Simulation summary

MgAg<sub>2</sub>Au<sub>2</sub>Ga (space group Pmc2<sub>1</sub>, No. 26); DFT-r2SCAN; V<sub>zz</sub>(Mg) 0.59 ×10²¹ V/m²; EFG asymmetry parameter η at the Mg site 0.45; magnitude of the Mg quadrupole coupling constant 2.82 MHz; frequency of the uppermost Mg NQR line 0.815 MHz; V<sub>zz</sub>(Ga) 8.43 ×10²¹ V/m²; EFG asymmetry parameter η at the Ga site 0.37
CaMg<sub>4</sub>Pd<sub>2</sub> (001) surface (space group P4<sub>2</sub>/mnm, No. 136), 11.0 Å film; DFT-PBEsol; N(E) within ~0.2 eV of E<sub>F</sub> 0.500 states/eV per atom
Sc<sub>5</sub>NiZn<sub>4</sub> (space group P4/mmm, No. 123); DFT-r2SCAN; V<sub>zz</sub>(Ni) -0.33 ×10²¹ V/m²; EFG asymmetry parameter η at the Ni site 0.00; magnitude of the Ni quadrupole coupling constant 1.31 MHz; frequency of the uppermost Ni NQR line 0.656 MHz
α-strontium metatantalate (101) surface, on: anion; DFT-r2SCAN; energy of adsorption E<sub>ad</sub> of H bound to an anion 0.88 eV
ZrV<sub>2</sub>CuN (space group P4/mmm, No. 123); DFT-PBEsol; average volume per atom 13.1 A^3/atom
MnPd<sub>6</sub>In<sub>5</sub> (space group Cmmm, No. 65); DFT-r2SCAN; electronic DOS at the Fermi energy 0.32 per eV per atom
Ag<sub>2</sub>PO<sub>3</sub>F (silver monofluorophosphate) (space group C2/c, No. 15); r2SCAN+SOC (remark: The undoped crystal's own electrons and holes change the coefficient by 10 μV/K or more up to 10¹⁸ per cm³ at 900 K, and the second set's often at heavier doping and lower temperature too. Those values hang on the gap, and on giving electrons and holes the same relaxation time. r2SCAN usually makes a gap too narrow. HSE06 gives these bands a gap of 2.65 eV; The holes are so heavy that they may hop rather than move in bands, which the calculation assumes); intrinsic S at 900 K -725 uV/K
CaPb<sub>3</sub> (110) surface (space group Pm-3m, No. 221); DFT-r2SCAN; surface energy σ 0.53 J/m^2